{"formula": "YRu4B4", "sg": "I41/acd", "xc": "GGA-PBEsol", "highest phonon energy [meV]": 98}
{"formula": "HfMoP", "sg": "P-62m", "xc": "r²SCAN", "highest phonon energy [meV]": 56}
{"formula": "Er2Rh3Si", "sg": "R-3m", "xc": "r²SCAN", "highest phonon energy [meV]": 47}
{"formula": "Ho2OsGe2", "sg": "C2/m", "xc": "r²SCAN", "highest phonon energy [meV]": 34}